DFT-r2SCAN gives orthorhombic Sr$_2$Cu$_5$Zn$_4$ (Fmmm) a G of 28.0 GPa, an E of 74.0 GPa, a Poisson's ratio of 0.32, a mass density of 6.36 g/cm³, a bulk modulus of 66.2 GPa and a universal anisotropy index (5G_V/G$_R$ + K$_V$/K$_R$ − 6) of 0.87.
r²SCAN+rVV10 predicts that cubic TlAg$_3$HfS$_4$ (P$\bar{4}$3m) has a cell volume per atom of 26.7 Å^3/atom.
DFT-r2SCAN gives tetragonal Au$_2$ZrSn (I4/mmm) an unscreened plasma energy of the conduction electrons of 5.71 eV, a lowest bare plasma energy over all polarisations of 5.33 eV, an energy of the lowest-lying plasmon of 12.48 eV, a solar absorptance of an opaque sample of 39 %, a visible transmittance T$_{vis}$ at a film thickness of 10 nm of 17 % and an energy width ΔE of the hyperbolic window of 0.00 eV.
HSE06+D3 gives tetragonal PbBi$_7$O$_8$Cl$_8$ (P4mm) (no spin) a cell volume per atom of 18.1 Å^3/atom.
r²SCAN with HSE06 band edges predicts that Y incorporated on the Ta sublattice in B-Ta$_2$O$_5$ (in the growth that favours it most) (remark: further charges may be stable) has an E$_f$(q = 0, E$_F$ = E$_{VBM}$) of 4.76 eV, an E$_f$(q = -1, E$_F$ = E$_{VBM}$) of 5.61 eV and an E$_f$(q = -2, E$_F$ = E$_{VBM}$) of 6.80 eV.
PBEsol+DMFT at 600 K with a fixed double counting predicts that Nb2AlC MAX phase (P63/mmc) has a magnetic-ion character at the poorer band edge in DMFT, set to 0 if gapless or if a wide band determines the gap of 0.00 %.
r²SCAN+rVV10 gives tetragonal La$_4$SnBi$_2$ (I$\bar{4}$2d) a volume magnetization μ$_{0M}$ of 0.088 T and a spin polarization at E$_F$ of 51 %.
r²SCAN+rVV10 gives LuIr$_2$ (100) (Fd$\bar{3}$m) on a Sr$_2$TiO$_4$ (001) (I4/mmm) substrate (remark: this method failed a lab check: work of separation) a work of separation per unit area of 1.87 J/m².
DFT-r2SCAN gives rhombohedral CaAgTi(PO$_4$)$_3$ (R3c) a G of 45.6 GPa, an E of 120 GPa, a Poisson's ratio of 0.32, a mass density of 3.36 g/cm³, a bulk modulus of 112 GPa and a universal anisotropy index (5G_V/G$_R$ + K$_V$/K$_R$ − 6) of 0.10.
DFT-r2SCAN gives orthorhombic Au$_2$O$_3$ (Fdd2) (at 300 K) a Λ$_{median}$ of heat-carrying phonons of 130 nm, a median velocity of the phonons responsible for heat conduction of 2.1 km s⁻¹ and a median phonon lifetime (heat-carrying modes) of 61 ps.
r²SCAN+rVV10 with HSE06 band edges gives F incorporated on the S sublattice in orthorhombic Ge$_2$SeS (Pmc2$_1$) an ε(+/−) − E$_v$ of 0.84 eV and an E$_c$ − ε(+/−) of 0.71 eV.
DFT-r2SCAN predicts that CrB-type VB (Cmcm) (+2.4% biaxial strain in the (100) plane) has an average DOS within approximately ±0.2 eV of the Fermi level of 0.311 states/eV per atom, a Fermi-surface average of v$_F$ of 4.040 10⁵ m/s, an energy difference ΔE with respect to the unstrained lattice of 20.51 meV/atom and a mean biaxial stress (tension positive) of 14.62 GPa.
DFT-r2SCAN predicts that tetragonal SrYPt$_2$ (P4/mmm) has a Sr-site V$_{zz}$ of -3.36 ×10²¹ V/m², an EFG asymmetry parameter η at the Sr site of 0.00, a magnitude of the Sr quadrupole coupling constant of 24.8 MHz, a max. NQR freq. (Sr) of 4.13 MHz, an Y-site V$_{zz}$ of 3.94 ×10²¹ V/m² and an EFG asymmetry parameter η at the Y site of 0.00.
DFT-r2SCAN gives InGaSn3 (P21/m) an unscreened plasma energy of the conduction electrons of 5.94 eV, a lowest bare plasma energy over all polarisations of 5.26 eV, an energy of the lowest-lying plasmon of 12.87 eV, a plasmonic figure of merit −ε′/ε″ at 633 nm of 1.1, a solar absorptance of an opaque sample of 18 % and a visible transmittance T$_{vis}$ at a film thickness of 10 nm of 13 %.
r²SCAN + spin-orbit coupling predicts that Ag2Mg2TeO6 (C2/m) has an undoped electrical conductivity over relaxation time at 900 K of 0.00032 ×10¹⁸ per Ω m s.
PET-OMAD-S (machine-learned potential) predicts that orthorhombic CsK$_3$Cl$_4$ (Cmmm) (+3% biaxial strain in the (010) plane) has a lowest ω$_{opt}$(Γ) (< 0 if imaginary) of 45.11 cm^-1.
r²SCAN with HSE06 band edges predicts that interstitial Y in rhombohedral Y$_6$SeO$_{12}$ (R$\bar{3}$) (in equilibrium with the phases into which the crystal would decompose) (remark: further charges may be stable) has an energy of defect formation with the Fermi level at the gap centre of 3.67 eV.
DFT-PBEsol gives tetragonal Fr$_5$CuO$_2$Po (P4/mmm) a G$_{VRH}$ of 6.50 GPa, a VRH Young's modulus of 17.53 GPa, a single-crystal elastic constant C11 of 33.15 GPa, a single-crystal elastic constant C12 of 9.38 GPa, a single-crystal elastic constant C13 of 13.53 GPa and a single-crystal elastic constant C33 of 34.33 GPa.
DFT-r2SCAN predicts that cubic HoPt$_2$ (Fd$\bar{3}$m) has a plasma energy of 3.93 eV, a root-mean-square Fermi velocity of 4.88 ×10⁵ m/s and a bulk resistivity × electron mean free path of 16.4 ×10⁻¹⁶ Ω m².
DFT-PBEsol predicts that Y4Au3Li (P4/mmm) (+2.4% biaxial strain in the (001) plane) has a lowest ω$_{opt}$(Γ) (< 0 if imaginary) of 33.28 cm^-1.
DFT-HSE06 predicts that the (001) surface of CaMgAuAl (C2/m) (7.6 Å film) has a work function of 3.26 eV.
r²SCAN+rVV10 predicts that MgHg2Cd2Te5 (R3m) has a ΔH$_f$ of -0.47 eV/atom.
DFT-r2SCAN predicts that tetragonal ZnGa$_5$Al$_4$ (I4) has a mean Zn Bader volume of 17.2 Å3, a mean Ga Bader volume of 21.4 Å3 and a mean Al Bader volume of 13.8 Å3.
SG4 gives tetragonal In$_4$Ga$_2$Sb$_3$As$_3$ (P$\bar{4}$m2) a single-crystal elastic constant C44 of 30.45 GPa, a Poisson's ratio ν$_H$ in the Hill approximation of 0.303, a hardness (Vickers, empirical estimate) of 3.556 GPa, a longitudinal sound speed in the polycrystalline material of 3.849 km s⁻¹, a v$_t$ (polycrystal) of 2.046 km s⁻¹ and a Θ$_D$ (elastic) of 220.9 K.
evGW0 from r²SCAN gives orthorhombic ZnSnN$_2$ (Pna2$_1$) a lowest direct quasiparticle bandgap at the evGW₀ level of 1.39 eV.
a dielectric-dependent hybrid + spin-orbit coupling gives NaTaO3/Ba0.5Pb0.5TiO3 on NaTaO3(001) a VBO (NaTaO$_3$ − Ba$_{0.5}$Pb$_{0.5}$TiO$_3$) of -1.463 eV, a theoretical band gap of NaTaO$_3$ of 4.481 eV and a theoretical band gap of Ba$_{0.5}$Pb$_{0.5}$TiO$_3$ of 2.417 eV.
DFT-r2SCAN predicts that monoclinic BaGaAlO$_4$ (C2) has a mean Ba Bader volume of 25.4 Å3, a mean Ga Bader volume of 8.8 Å3, a mean Al Bader volume of 3.5 Å3 and a mean O Bader volume of 17.4 Å3.
DFT-r2SCAN gives an orthorhombic HfWSi(001) slab (Pnma) a work function of 4.35 eV.
r²SCAN+rVV10 predicts that Al$_{0.86}$Hf$_{0.14}$O$_{1.57}$ glass (remark: a learned potential made the glass; this method failed its lab check; its conductivities tend to be low) has an AF thermal conductivity at 100 K of 0.451 W m-1 K-1, an AF thermal conductivity at 150 K of 0.729 W m-1 K-1, an AF thermal conductivity at 200 K of 0.950 W m-1 K-1, an AF thermal conductivity at 250 K of 1.12 W m-1 K-1, an AF thermal conductivity at 400 K of 1.40 W m-1 K-1 and an AF thermal conductivity at 500 K of 1.49 W m-1 K-1.
rMS-RPBEl predicts that orthorhombic V$_{12}$Al$_3$Ge (Pmmm) has an average DOS within approximately ±0.4 eV of the Fermi level of 1.302 states/eV per atom.
DFT-r2SCAN predicts that an orthorhombic Ca$_2$YGa$_8$(010) slab (Immm) (top layer Ca$_2$YGa$_8$, then Ca$_2$YGa$_8$) has a surface energy σ of 1.04 J/m².
r²SCAN+rVV10 predicts that GeTeSe (P1) (at 300 K) has an ω at 50% κ$_{ph}$ accumulation (100 nm grains) of 47 cm^-1 and an ω at 90% κ$_{ph}$ accumulation (100 nm grains) of 87 cm^-1.